Calculated properties

Compound; Symmetry; Method; Remark; Result
Bi₄RuBr₂; C2/m; HSE06; -; "theoretical smallest direct gap 1.01 eV; theoretical band gap including spin-orbit coupling 0.85 eV; theoretical lowest direct bandgap including spin-orbit interaction 0.94 eV"
Rb7Na3Er4(IO3)F21; R3; HSE06; 4f levels left out; theoretical smallest direct gap 6.53 eV